With r2SCAN+rVV10 with HSE06 band edges, we obtain for the boron phosphide (100)/4H silicon carbide (10-10) interface, fit 3 a valence offset (film less substrate) of 0.790 eV and a conduction offset (film less substrate) of -0.402 eV.

With r2SCAN+rVV10 with HSE06 band edges, we obtain for the barium hexafluorotitanate (11-20)/bismuth selenide (0001) interface a valence offset (film less substrate) of -4.68 eV.

With r2SCAN+rVV10 with HSE06 band edges, we obtain for the hexagonal cadmium selenide (11-20)/indium oxide (100) interface a valence offset (film less substrate) of 2.13 eV and a conduction offset (film less substrate) of 0.99 eV.

Calculations on F-43m GaAs(111)A on P-3m1 La2O3(0001), fit 2 with r2SCAN+rVV10 with HSE06 band edges yield a valence offset (film less substrate) of 3.26 eV and a conduction offset (film less substrate) of -0.707 eV.

Calculations on the cubic cadmium sulfide (110)/zinc metatitanate (10-14) interface with r2SCAN+rVV10 with HSE06 band edges yield a valence offset (film less substrate) of 1.39 eV and a conduction offset (film less substrate) of -1.26 eV.

With r2SCAN+rVV10 with HSE06 band edges, we obtain for the boron subphosphide (0001)/Ca2Pt3O8(0001) interface a valence offset (film less substrate) of -0.68 eV and a conduction offset (film less substrate) of -0.44 eV.

Calculations on the silica(001) (I-42d)/monoclinic bismuth vanadate (010) interface, fit 2 with r2SCAN+rVV10 with HSE06 band edges yield a valence offset (film less substrate) of -1.78 eV and a conduction offset (film less substrate) of 2.91 eV.

Calculations on the lanthanum chromite (100)/strontium stannate (001) interface with r2SCAN+rVV10 with HSE06 band edges yield a valence offset (film less substrate) of 1.14 eV and a conduction offset (film less substrate) of 1.98 eV.

With r2SCAN+rVV10 with HSE06 band edges, we obtain for the copper niobium sulfide (110)/calcium fluoride (110) interface a valence offset (film less substrate) of 4.09 eV and a conduction offset (film less substrate) of -2.83 eV.

With r2SCAN+rVV10 with HSE06 band edges, we obtain for Fm-3m Li2O(111) on Pnma GdScO3(110) (remark: 4f levels left out) a valence offset (film less substrate) of -0.718 eV and a conduction offset (film less substrate) of -0.334 eV.

With r2SCAN+rVV10 with HSE06 band edges, we obtain for the zinc silicon arsenide (100)/copper(I) bromide (100) interface, fit 2 (remark: this method missed its lab check) a valence offset (film less substrate) of 0.12 eV and a conduction offset (film less substrate) of -0.38 eV.

With r2SCAN+rVV10 with HSE06 band edges, we obtain for Fm-3m KF(100) on F-43m CdTe(110) a valence offset (film less substrate) of -3.68 eV and a conduction offset (film less substrate) of 3.43 eV.

Calculations on the bismuth oxyfluoride (001)/TmNiSb(110) interface with r2SCAN+rVV10 with HSE06 band edges (remark: 4f levels left out) yield a valence offset (film less substrate) of -3.03 eV.

With r2SCAN+rVV10 with HSE06 band edges, we obtain for the CdZnTe2(100) [zincblende (110)]/barium antimonate (10-11) interface a valence offset (film less substrate) of 3.36 eV and a conduction offset (film less substrate) of 0.03 eV.

Calculations on the strontium chloride (110)/tin dioxide (110) interface with r2SCAN+rVV10 with HSE06 band edges yield a valence offset (film less substrate) of 0.0648 eV and a conduction offset (film less substrate) of 3.86 eV.

With r2SCAN+rVV10 with HSE06 band edges, we obtain for the potassium hexafluorosilicate (110)/ScPtSb(110) interface a valence offset (film less substrate) of -7.27 eV and a conduction offset (film less substrate) of 2.16 eV.